Computed values

With PET-OMAD-S (machine-learned potential), we obtain for Sc3RuIr2Al3 in P-62m a mean atomic volume of 16 Å³/atom.